Simulation summary

r2SCAN+rVV10 gives LiNbBr6 in R-3 a NN Nb–Br separation of 2.53 Å and a NN Li–Br separation of 2.72 Å.
r2SCAN+rVV10 gives Fr2RbGdCl6 in Fm-3m a NN Gd–Cl separation of 2.65 Å, a NN Rb–Cl separation of 3.05 Å and a NN Fr–Cl separation of 4.03 Å.
r2SCAN+U+rVV10 predicts that CsTl2MnBr8 in P2/m has a NN Mn–Br separation of 2.48 Å, a NN Br–Br separation of 2.87 Å, a NN Tl–Br separation of 3.27 Å and a NN Cs–Br separation of 3.77 Å.
r2SCAN predicts that Ti3Nb2C4 in C2/m has a NN Ti–C separation of 2.10 Å and a NN Nb–C separation of 2.12 Å.
r2SCAN gives Cs2HBO2 in Cmc21 a NN H–B separation of 1.29 Å, a NN B–O separation of 1.34 Å and a NN Cs–O separation of 2.98 Å.
r2SCAN gives NiPd2Cu in R-3m a NN Ni–Pd separation of 2.59 Å and a NN Pd–Cu separation of 2.63 Å.
r2SCAN predicts that Y6BiAs2S3 in C2/m has a NN Y–S separation of 2.76 Å, a NN Y–As separation of 2.86 Å and a NN Y–Bi separation of 3.02 Å.
r2SCAN gives Zr5Ru6Al in Immm a NN Zr–Ru separation of 2.70 Å and a NN Ru–Al separation of 2.78 Å.
r2SCAN gives Sc6Rh2Ga in Immm a NN Sc–Rh separation of 2.54 Å and a NN Sc–Ga separation of 2.88 Å.
r2SCAN+rVV10 predicts that Ag2Hg3US6 in C2/m has a NN Hg–S separation of 2.37 Å, a NN U–S separation of 2.47 Å and a NN Ag–S separation of 2.55 Å.
r2SCAN+rVV10 gives Au2Sb2Te in Cmc21 a NN Au–Sb separation of 2.72 Å and a NN Au–Te separation of 2.76 Å.
r2SCAN predicts that Hf3Co2Si3 in Cmcm has a NN Co–Si separation of 2.25 Å and a NN Hf–Si separation of 2.66 Å.
r2SCAN predicts that MgCo2Ga in P4/mmm has a NN Co–Ga separation of 2.49 Å and a NN Mg–Co separation of 2.66 Å.
r2SCAN predicts that PrNiGe in Pnma has a NN Ni–Ge separation of 2.51 Å and a NN Pr–Ni separation of 2.97 Å.
r2SCAN predicts that Ca3ZnON2 in P4/mmm has a NN Zn–N separation of 1.82 Å, a NN Ca–O separation of 2.29 Å and a NN Ca–N separation of 2.48 Å.
r2SCAN predicts that Ba12SrCa6 in R-3 has a NN Ba–Ca separation of 4.17 Å and a NN Ba–Sr separation of 4.39 Å.
r2SCAN gives Sc3PdAg2 in P4/mmm a NN Sc–Pd separation of 2.87 Å and a NN Sc–Ag separation of 2.95 Å.
r2SCAN gives Sr2BiO4 in Pbam a NN Bi–O separation of 2.21 Å and a NN Sr–O separation of 2.53 Å.
r2SCAN gives Sc2Zn5In in Amm2 a NN Zn–Zn separation of 2.64 Å, a NN Zn–In separation of 2.76 Å and a NN Sc–Zn separation of 2.81 Å.
r2SCAN+rVV10 gives Rb3SiTe3 in C2/m a NN Si–Si separation of 2.42 Å, a NN Si–Te separation of 2.52 Å and a NN Rb–Te separation of 3.56 Å.
r2SCAN gives MgZn2CrN4 in Pmn21 a NN Cr–N separation of 1.72 Å, a NN Zn–N separation of 2.00 Å and a NN Mg–N separation of 2.07 Å.
r2SCAN+U predicts that Cs2Cu3CrF12 in R-3m has a NN Cr–F separation of 1.83 Å, a NN Cu–F separation of 1.91 Å and a NN Cs–F separation of 3.07 Å.
r2SCAN gives V5Fe6Sn in Immm a NN V–Fe separation of 2.45 Å and a NN Fe–Sn separation of 2.67 Å.
r2SCAN gives CsYO2 in P63/mmc a NN Y–O separation of 2.33 Å and a NN Cs–O separation of 3.07 Å.